| crystal | symmetry | functional | result |
|---|---|---|---|
| Al6Re | #63 | r2SCAN meta-GGA | unit cell volume (28 atoms) 447.4 Å³ |
| RuMnSb | #129 | r2SCAN meta-GGA | unit cell volume 110.5 Å³; number of formula units Z 2; volume per atom 18.41 Å³ |
| HfZrCN | P4mm | SCAN | unit cell volume 97.47 Å³; number of atoms in the cell 8 |
| SnInPdBa | #160 | r2SCAN meta-GGA | unit cell volume (hexagonal axes) 354.1 Å³; number of atoms in the cell 12 |
| Rb4AuHCl2 | P2/m | DFT (PBEsol) | unit cell volume 279.5 Å³; number of atoms in the cell 8 |
| TaSb | P213 | M06-SX | unit cell volume (8 atoms) 157.4 Å³ |
| Ag5MgSr | #119 | HSE06 hybrid DFT | unit cell volume (14 atoms) 298.6 Å³ |
| BiTaO4 | I41/amd | r2SCAN meta-GGA | unit cell volume (24 atoms) 378.7 Å³ |
| GaZn3ScS6 | #160 | r2SCAN+D3(BJ) | unit cell volume (hexagonal axes, 33 atoms) 658.3 Å³; volume per atom 19.95 Å³ |
| Li3SrAlTe4 | P-43m | r2SCAN meta-GGA | unit cell volume (9 atoms) 284.2 Å³ |
| SrTiIrGa | F-43m | r2SCAN meta-GGA | unit cell volume (Z = 4) 288.9 Å³; volume per atom 18.06 Å³ |
| Ni2NbHf | #123 | DFT (PBE) | unit cell volume (Z = 1) 61.12 Å³; volume per atom 15.28 Å³ |
| Au3Nb3Ti3MnZr2 | #35 | PET-OMat-S (machine-learned potential) | unit cell volume (24 atoms) 428.8 Å³; volume per atom 17.87 Å³ |
| CdSrAsH | #156 | r2SCAN meta-GGA | unit cell volume (4 atoms) 85.68 Å³ |
| C15H15Hf | #176 | r2SCAN+rVV10 | unit cell volume (Z = 2) 537.5 Å³ |
| Bi4Te3SeS2 | #8 | PET-MAD-S 1.6+D3(BJ) (machine-learned potential) | unit cell volume (20 atoms) 611.1 Å³ |